Calculated properties

Ag1 Ge1 Mg1 [P4/nmm]
functional: r²SCAN
resistivity at 300 K of a square wire 8 nm wide in r2SCAN: 26.7 μΩ cm

K4 Se14 Zr3 [C2/c]
functional: HSE
calculated band gap: 2.23 eV

Co1 N2 Sr2 [I4/mmm]
functional: r²SCAN
formation energy: -0.69 eV/atom

Mg1 Mo1 O6 Sr2 [I4/m]
functional: r²SCAN
density: 5.29 g/cm³
energy above competing phases: -36 meV/atom
cohesive energy: 5.70 eV/atom